Simulation summary

- orthorhombic lithium chromium titanium oxide (LiCrTiO$_4$) in Imma: HSE06 site magnetic moment (max.) 2.43 Bohr magnetons, saturation magnetization 0.00 T, min(E$_{non}$-FM) − E$_{FM}$ -22 meV per magnetic atom
- hexagonal iron monogermanide: r²SCAN+rVV10 (remark: the magnetic order is undecided) site magnetic moment (max.) 2.29 Bohr magnetons, saturation magnetization 0.00 T, magnitude of the spin polarization at the Fermi level 0.00 %, min(E$_{non}$-FM) − E$_{FM}$ -2 meV per magnetic atom; vs measured: ordered moment 1.67 μB (hexagonal, for Fe, 4.2 K); FeGe (B20, P213): saturation moment per atom 0.5 μB (bulk, field-saturated helimagnet)
- TaSi15C16 in Cm: r²SCAN site magnetic moment (max.) 0.25 Bohr magnetons, saturation magnetization 0.00 T, min(E$_{non}$-FM) − E$_{FM}$ -11 meV per magnetic atom
- monoclinic Y$_3$CN in C2/m: r²SCAN (remark: the magnetic order is undecided) site magnetic moment (max.) 0.02 Bohr magnetons, saturation magnetization 0.02 T, magnitude of the spin polarization at the Fermi level 48 %
- orthorhombic Fe$_2$W$_4$Ge in Cmmm: r²SCAN (remark: the magnetic order is undecided) site magnetic moment (max.) 3.00 Bohr magnetons, saturation magnetization 0.60 T, magnitude of the spin polarization at the Fermi level 23 %, min(E$_{non}$-FM) − E$_{FM}$ 0.0 meV per magnetic atom
- monoclinic Y$_2$Eu$_2$Se$_5$ in C2/c: r²SCAN site magnetic moment (max.) 6.83 Bohr magnetons, saturation magnetization 0.62 T, magnitude of the spin polarization at the Fermi level 96 %, min(E$_{non}$-FM) − E$_{FM}$ 5 meV per magnetic atom
- monoclinic Ru$_3$O$_4$ in P2$_1$/c: r²SCAN site magnetic moment (max.) 0.74 Bohr magnetons, saturation magnetization 0.00 T, magnitude of the spin polarization at the Fermi level 0.00 %
- cubic CuMn$_{22}$B$_6$ in Fm$\bar{3}$m: r²SCAN site magnetic moment (max.) 3.52 Bohr magnetons, saturation magnetization 0.15 T, magnitude of the spin polarization at the Fermi level 19 %, min(E$_{non}$-FM) − E$_{FM}$ -247.1 meV per magnetic atom
- triclinic SrCaFeP$_2$O$_8$ in P$\bar{1}$: r²SCAN+U site magnetic moment (max.) 3.38 Bohr magnetons, saturation magnetization 0.00 T, min(E$_{non}$-FM) − E$_{FM}$ -2 meV per magnetic atom
- orthorhombic CrYS$_3$ in Pnma: r²SCAN+rVV10 site magnetic moment (max.) 2.68 Bohr magnetons, saturation magnetization 0.00 T, min(E$_{non}$-FM) − E$_{FM}$ -1 meV per magnetic atom
- monoclinic NiCdMg$_3$Ca$_2$S$_7$ in Pc: r²SCAN site magnetic moment (max.) 1.41 Bohr magnetons, saturation magnetization 0.00 T, min(E$_{non}$-FM) − E$_{FM}$ -21 meV per magnetic atom
- tetragonal Fe$_2$YGe$_2$ in I4/mmm: r²SCAN site magnetic moment (max.) 2.77 Bohr magnetons, saturation magnetization 0.74 T, magnitude of the spin polarization at the Fermi level 4 %, min(E$_{non}$-FM) − E$_{FM}$ 33 meV per magnetic atom
- tetragonal AuCa$_6$O$_8$ in I4/mmm: r²SCAN site magnetic moment (max.) 0.30 Bohr magnetons, saturation magnetization 0.00 T, min(E$_{non}$-FM) − E$_{FM}$ -7 meV per magnetic atom
- Sr6CoRuSi in P-1: r²SCAN site magnetic moment (max.) 1.64 Bohr magnetons, saturation magnetization 0.00 T, magnitude of the spin polarization at the Fermi level 0.00 %, min(E$_{non}$-FM) − E$_{FM}$ -18 meV per magnetic atom
- monoclinic TiU$_2$C$_2$ in C2/m: r²SCAN site magnetic moment (max.) 1.09 Bohr magnetons, saturation magnetization 0.00 T, magnitude of the spin polarization at the Fermi level 0.00 %
- tetragonal Sc$_5$Te$_4$ in I4/m: r²SCAN (remark: the magnetic order is undecided) site magnetic moment (max.) 0.63 Bohr magnetons, saturation magnetization 0.20 T, magnitude of the spin polarization at the Fermi level 31 %, min(E$_{non}$-FM) − E$_{FM}$ 2 meV per magnetic atom
- NiMnO2 in R-3m: r²SCAN+U site magnetic moment (max.) 4.20 Bohr magnetons, saturation magnetization 0.00 T, min(E$_{non}$-FM) − E$_{FM}$ -93 meV per magnetic atom
- cubic CoFe$_2$Zr$_3$O in Fd$\bar{3}$m: r²SCAN site magnetic moment (max.) 2.79 Bohr magnetons, saturation magnetization 0.64 T, magnitude of the spin polarization at the Fermi level 22 %, min(E$_{non}$-FM) − E$_{FM}$ 150 meV per magnetic atom
- CoGa2 in Fm-3m: r²SCAN (remark: the magnetic order is undecided) site magnetic moment (max.) 0.29 Bohr magnetons, saturation magnetization 0.00 T, magnitude of the spin polarization at the Fermi level 0.00 %, min(E$_{non}$-FM) − E$_{FM}$ -1 meV per magnetic atom
- orthorhombic Ni$_3$O$_5$H$_4$ in Pnma: r²SCANh (remark: the magnetic order is undecided) site magnetic moment (max.) 1.69 Bohr magnetons, saturation magnetization 0.00 T, min(E$_{non}$-FM) − E$_{FM}$ -38 meV per magnetic atom
- orthorhombic RuBiAgO$_4$ in Pnma: r²SCAN+rVV10 site magnetic moment (max.) 1.07 Bohr magnetons, saturation magnetization 0.00 T, min(E$_{non}$-FM) − E$_{FM}$ -45 meV per magnetic atom
- tetragonal U$_2$RbO$_6$ in P4mm: r²SCAN site magnetic moment (max.) 0.92 Bohr magnetons, saturation magnetization 0.00 T, min(E$_{non}$-FM) − E$_{FM}$ -12 meV per magnetic atom
- monoclinic FeMnSi$_2$ in P2$_1$: r²SCAN site magnetic moment (max.) 2.22 Bohr magnetons, saturation magnetization 0.79 T, magnitude of the spin polarization at the Fermi level 74 %, min(E$_{non}$-FM) − E$_{FM}$ 8 meV per magnetic atom
- monoclinic AlNi$_4$Mg$_{12}$Ca$_2$LiO$_{20}$ in Cm: r²SCAN+U+rVV10 site magnetic moment (max.) 1.65 Bohr magnetons, saturation magnetization 0.00 T, min(E$_{non}$-FM) − E$_{FM}$ -109 meV per magnetic atom
- CaV4O9 in P4/n: r²SCANh site magnetic moment (max.) 0.69 Bohr magnetons, saturation magnetization 0.00 T, min(E$_{non}$-FM) − E$_{FM}$ -6 meV per magnetic atom
- monoclinic Np$_2$NaK$_3$O$_6$ in C2/m: r²SCAN site magnetic moment (max.) 2.62 Bohr magnetons, saturation magnetization 0.00 T
- Sc2Fe in P-1: r²SCAN (remark: the magnetic order is undecided) site magnetic moment (max.) 2.31 Bohr magnetons, saturation magnetization 0.00 T, magnitude of the spin polarization at the Fermi level 0.00 %, min(E$_{non}$-FM) − E$_{FM}$ -4 meV per magnetic atom
- Bi2CrSbS6 in P21/c: r²SCAN+rVV10 site magnetic moment (max.) 2.71 Bohr magnetons, saturation magnetization 0.00 T, min(E$_{non}$-FM) − E$_{FM}$ -1 meV per magnetic atom
- orthorhombic IrRhCoS$_4$ in Imma: r²SCAN+rVV10 site magnetic moment (max.) 2.09 Bohr magnetons, saturation magnetization 0.00 T, min(E$_{non}$-FM) − E$_{FM}$ -101 meV per magnetic atom
- hexagonal MoAlO$_3$ in P6$_3$/mmc: r²SCAN+U site magnetic moment (max.) 1.79 Bohr magnetons, saturation magnetization 0.00 T, min(E$_{non}$-FM) − E$_{FM}$ -81 meV per magnetic atom
- trigonal GaCo$_4$Fe$_2$Ti$_3$Ge$_2$ in P3m1: r²SCAN site magnetic moment (max.) 1.47 Bohr magnetons, saturation magnetization 0.00 T, magnitude of the spin polarization at the Fermi level 0.00 %
- monoclinic Ta$_5$B$_3$ in P2/m: r²SCAN (remark: the magnetic order is undecided) site magnetic moment (max.) 0.20 Bohr magnetons, saturation magnetization 0.00 T, magnitude of the spin polarization at the Fermi level 0.00 %, min(E$_{non}$-FM) − E$_{FM}$ -2 meV per magnetic atom